First-principles data

| Formula | Symmetry | Functional | Remark | Result |
|---|---|---|---|---|
| SnPd | No. 187 | r2SCAN meta-GGA | - | volume of the unit cell 41.06 Å³; number of atoms in the cell 2; volume per atom 20.53 Å³ |
| CoW7 | No. 12 | EAM (force field) | not the ground state | unit cell volume (16 atoms) 249.3 Å³; volume per atom 15.58 Å³ |